Calculated properties

formula, space group, method, result
MoTlF6, "Fm-3m, No. 225", r2SCAN, cell volume V 814.4 Å³; number of formula units Z 4; volume per atom 25.45 Å³
Zr6MnSn2, "P-62m, No. 189", PBEsol, unit cell volume (Z = 1) 187.0 Å³; volume per atom 20.78 Å³
KSbP2Se6, "P21, No. 4", r2SCAN+rVV10, cell volume 549.0 Å³; number of atoms in the cell 20
Cu2CdSnS2Se2, "Fmm2, No. 42", HSE06, cell volume (32 atoms) 740.1 Å³
ZrSnSSe3, "Cm, No. 8", r2SCAN+rVV10, unit cell volume (Z = 2) 303.9 Å³
PbLuO2F, "Pnma, No. 62", r2SCAN+rVV10, unit cell volume (20 atoms) 317.8 Å³
HfZr2NbN4, "P-6m2, No. 187", PBEsol, unit-cell volume (8 atoms) 90.58 Å³
Pd6SbTe2, I4mm, r2SCAN, unit cell volume (18 atoms) 345.3 Å³; volume per atom 19.18 Å³
BaNd2ZnO5, "I4/mcm, No. 140", HSEsol, cell volume 513.4 Å³; number of formula units Z 4
MgCdPbZnSe4, "I-4, No. 82", PET-OMAD-S+D3(BJ) (machine-learned potential), volume of the unit cell (16 atoms) 436.3 Å³
Ga3V3N8, "P-6, No. 174", MACE-MPA-0 (machine-learned potential), unit-cell volume 186.8 Å³; number of atoms in the cell 14
Co2P, I4/mmm, r2SCAN, conventional cell volume 66.57 Å³; number of formula units Z 2; volume per atom 11.10 Å³
W2Ir4CuNi, "P4/nmm, No. 129", PET-OMAD-S (machine-learned potential), unit cell volume 218.6 Å³; number of formula units Z 2
HfZr3N4, "Pm-3m, No. 221", PBEsol, cell volume 93.55 Å³; number of formula units Z 1; volume per atom 11.69 Å³
CaB6, "Pm-3m, No. 221", vdW-DF2, unit cell volume 71.89 Å³; number of atoms in the cell 7; volume per atom 10.27 Å³
AuFeV2O7, "C2, No. 5", PET-OMat-S (machine-learned potential), unit cell volume 298.2 Å³; number of formula units Z 2
CsNaLiCl3, "Imm2, No. 44", r2SCAN, unit-cell volume 326.0 Å³; number of formula units Z 2; volume per atom 27.17 Å³
Al3Ga3WO12, "R3, No. 146", PBE, "unit cell volume (hexagonal axes, Z = 3) 562.1 Å³; volume per atom 9.861 Å³"
CsMgBi, "P4/nmm, No. 129", MACE-MPA-0 (machine-learned potential), unit-cell volume 237.6 Å³; number of formula units Z 2
Fe4Pt3Ag2, "C2/m, No. 12", EAM (force field), volume of the unit cell 243.5 Å³; number of formula units Z 2; volume per atom 13.53 Å³
KCaF3, "R3c, No. 161", r2SCAN+rVV10, volume of the unit cell (hexagonal axes) 493.2 Å³; number of formula units Z 6
LiTiNiAl, "I-4m2, No. 119", PBE, cell volume 528.4 Å³; number of atoms in the cell 40; volume per atom 13.21 Å³
K4ThO4, "C2/m, No. 12", SevenNet-l3i5+D3(BJ) (machine-learned potential), unit-cell volume 371.2 Å³; number of formula units Z 2
CsRbCd2Bi2, "P4mm, No. 99", HSE06, unit-cell volume (6 atoms) 230.0 Å³
Cu2CdSnSe3Te, "Amm2, No. 38", PET-OMAD-S (machine-learned potential), cell volume 810.5 Å³; number of atoms in the cell 32; volume per atom 25.33 Å³
CdSnBi2, P4/mmm, r2SCAN, volume of the unit cell 114.7 Å³; number of atoms in the cell 4
Sr2SSe, R-3m, MS0, "unit cell volume (hexagonal axes, 12 atoms) 354.4 Å³; volume per atom 29.53 Å³"
2H-WTe2, -, vdW-DF-C09, volume of the unit cell 148.9 Å³; number of formula units Z 2
ScGa2AlN4, "Cm, No. 8", PBE, conventional cell volume (16 atoms) 195.1 Å³
Zr4CuZn, "P4/mmm, No. 123", PBEsol, conventional cell volume (Z = 1) 115.1 Å³; volume per atom 19.18 Å³
Ru2Ir3Ag, "P4/mmm, No. 123", r2SCAN, unit-cell volume (Z = 1) 86.80 Å³
InAlAs2, "Pmc21, No. 26", MACE-MPA-0 (machine-learned potential), cell volume 211.1 Å³; number of formula units Z 2